Computed values

Pt1 S1 Sn1 (Pca21)
functional: DFT (r2SCAN)
unit-cell volume: 233.9 Å³
number of atoms in the cell: 12

Al1 Hf1 Sc2 (P4/mmm)
functional: DFT (r2SCAN)
unit-cell volume: 85.40 Å³
number of formula units Z: 1
volume per atom: 21.35 Å³

Ga8 Ge1 Pt6 (R-3)
functional: DFT (r2SCAN)
unit-cell volume (hexagonal axes, 45 atoms): 743.5 Å³
volume per atom: 16.52 Å³

Nb10S16F3 (R3m)
functional: r²SCAN+rVV10
unit-cell volume (hexagonal axes): 1657 Å³
number of formula units Z: 3